Calculated properties

Formula; Symmetry; Functional; Result
SrAu2Si2; I4/mmm; r2SCAN; "volume of the unit cell 198.5 Å³; number of atoms in the cell 10"
Ag3Pd2Sn; C2, no. 5; TM; "volume of the unit cell 199.8 Å³; number of atoms in the cell 12"
MoPdPt; Pnma, no. 62; r2SCAN; "volume of the unit cell 179.5 Å³; number of atoms in the cell 12; volume per atom 14.96 Å³"
Zn6S2SeTe3; Cm, no. 8; LDA; "volume of the unit cell 555.6 Å³; number of atoms in the cell 24"
Sr5Ca3Ni4; P1, no. 1; PET-OMat-S (machine-learned potential); "volume of the unit cell 394.7 Å³; number of formula units Z 1"
SnSi2Ge3; P3m1; GFN1-xTB (tight binding); "volume of the unit cell 295.0 Å³; number of formula units Z 2"
CoMnPN3; Cc; r²SCAN+rVV10; "volume of the unit cell 247.4 Å³; number of formula units Z 4; volume per atom 10.31 Å³"
FeCoAl2; P4/mmm, no. 123; r2SCAN; volume of the unit cell (4 atoms) 47.80 Å³